First-principles data

Task: estimate the DFT (r2SCAN) result for the (010) Nb5TiC5 surface (C2/m).
Answer: surface energy σ 1.80 J/m²